Simulation summary

crystal  space group  method  unit cell volume [Å³]  number of atoms in the cell
NiGaSbS₄  Pmc2₁  r2SCAN+rVV10  305.9  14